- rutile SnO2 (P42/mnm), +3% biaxial strain in the (100) plane, other dimensions held: r²SCAN+rVV10 calculated band gap 1.11 eV; vs experimental value: unstrained SnO2 (rutile, P42/mnm): band gap 3.5 eV
- C4H5NO3 (No. 19): HSE06 calculated band gap 5.82 eV
- Nb2ScLaSi2 (No. 46), constrained to the LuScNb2Si2 lattice: HSEsol calculated band gap 0.00 eV
- Ta4NiGa (P4/mcc): r2SCAN calculated band gap 0.00 eV
- GaIF (No. 2): HSE06 calculated band gap 3.13 eV
- V2GaS4 (No. 44): HSE06 calculated band gap 0.58 eV
- Ruddlesden-Popper ZrBa2O4: HSE06 calculated band gap 4.62 eV
- V5Al4 (I4/mmm), (110) surface, 18.4 Å film: HISS calculated band gap 0.00 eV
- NdLiOSe (No. 129): r2SCAN (remark: 4f levels left out) calculated band gap 3.21 eV
- AlZnPO (No. 3), spin polarisation off: r²SCAN+rVV10 calculated band gap 0.78 eV
- Bi3SnPd4Ba2 (No. 115): r²SCAN+rVV10 calculated band gap 0.00 eV
- AlZn3Pt4 (No. 139): r2SCAN calculated band gap 0.00 eV